First-principles data

Formula, Symmetry, Functional, Result
In₅S₃Sb₃, Pmm2, DFT-r2SCAN, volume of the conventional unit cell (Z = 1) 366.0 Å³
Ge₃O₈Si, C2/m, MACE-MPA-0+D3(BJ) (machine-learned potential), volume of the conventional unit cell 218.9 Å³; number of formula units Z 2
Cr3Te4, C2/m, SevenNet-0 (machine-learned potential), volume of the conventional unit cell 345.9 Å³; number of atoms in the cell 14
Cd2SeS2I2, Amm2, DFT-HSE06, volume of the conventional unit cell 520.7 Å³; number of atoms in the cell 14
scheelite O₄SrW, -, DFT-HSE06, volume of the conventional unit cell (Z = 4) 355.9 Å³
L12 Pt3In, Pm-3m, DFT-PBEsol, volume of the conventional unit cell (Z = 1) 63.66 Å³; volume per atom 15.91 Å³
In2SnGeTe4, P2/m, SOGGA, volume of the conventional unit cell (8 atoms) 225.9 Å³
FGe₂N, Pmn2₁, rev-vdW-DF2, volume of the conventional unit cell 117.5 Å³; number of atoms in the cell 8
BaOSZn, Cmcm, DFT-PBEsol, volume of the conventional unit cell 303.6 Å³; number of formula units Z 4
MgCdSn4O6, Pm, DFT-PBEsol, volume of the conventional unit cell 208.3 Å³; number of atoms in the cell 12
Sb₂Se₅Sn₂, Cm, AM05, volume of the conventional unit cell (Z = 2) 499.5 Å³
AlReV₂, P4₂/mmc, DFT (LDA), volume of the conventional unit cell 106.4 Å³; number of formula units Z 2